Simulation summary

[r²SCAN] monoclinic TaNdO4 (space group P2/c, #13): F_vib(50 K) = 66 meV/atom, F_vib(100 K) = 64 meV/atom, F_vib(200 K) = 54 meV/atom, F_vib(298 K) = 37 meV/atom, F_vib(600 K) = -52 meV/atom, F_vib(1000 K) = -225 meV/atom
[r2SCAN + SOC] SrLa2WO7 (space group P21/c), electrons (remark: The electrons are so heavy that they may hop rather than move in bands, which the calculation assumes): Seebeck coefficient at 600 K and a carrier concentration of 1e+18 cm⁻³ = -789 μV K⁻¹, Seebeck coefficient at 600 K and a carrier concentration of 1e+19 cm⁻³ = -590 μV K⁻¹, Seebeck coefficient at 600 K and a carrier concentration of 1e+20 cm⁻³ = -392 μV K⁻¹, Seebeck coefficient at 600 K and a carrier concentration of 1e+21 cm⁻³ = -197 μV K⁻¹
[r²SCAN] zinc-blende ZnSe (space group F-43m), Se vacancy: (2+/0) transition level above the valence band = 1.05 eV
[r²SCAN] (0001) hexagonal HoHSe surface (space group P-6m2, #187), terminated by half a plane of Se, with HoH beneath (remark: 4f levels left out): bulk CBM minus lowest unoccupied surface-state energy = 0.16 eV, isotropic surface stress f (tensile positive) = -0.4 N/m
[r²SCAN] monoclinic Sc4SiSe3 (space group P2/c, #13): plasma frequency = 3.48 eV, root mean square (RMS) electron velocity on the Fermi surface = 4.81 ×10⁵ m/s, resistivity–mean free path product (ρλ) = 20.7 ×10⁻¹⁶ Ω m², smallest intraband plasma frequency = 3.13 eV, Drude plasma energy (maximum over directions) = 3.91 eV, ρλ along the most favorable axis = 16.9 ×10⁻¹⁶ Ω m²
[r²SCAN] rhombohedral In2Pd7Sr3 (space group R-3m, #166): unscreened intraband plasma energy = 3.57 eV, minimum Drude plasma frequency over polarization directions = 2.93 eV, lowest plasmon energy = 7.62 eV, −ε1/ε2 at 633 nm = 0.19, solar absorptance of an opaque sample = 40 %, VLT (10 nm film) = 29 %
[HSE] (001) monoclinic SnTiS4 surface (space group P21/c, #14), 9.1 Å thick: conduction band minimum below the vacuum level = 4.94 eV
[r2SCAN+rVV10] orthorhombic K6TeBr4 (space group Cmcm, #63): formation enthalpy = -1.73 eV/atom
[r2SCAN with HSE06 band edges] tetragonal Al2CuAgSe4 (space group I-42m, #121), cobalt at the copper position (remark: further charges may be stable): emission bandwidth at 300 K for hole capture by a center of charge 0 = 0.24 eV
[r²SCAN] γ-MnP4, T = 300 K: median mean free path Λ of thermal energy carriers = 130 nm, median heat-carrier speed = 4.7 km/s, median τ of heat-carrying phonons = 24 ps
[r²SCAN] tetragonal Zn2AgPt9 (space group P4/mmm, #123): mean imaginary part of the interband dielectric function from 800 to 2500 nm = 56
[r2SCAN+U] CaCrP2O7 (space group P-1): energy above hull (E_hull) = 26 meV/atom, density = 3.32 g/cm3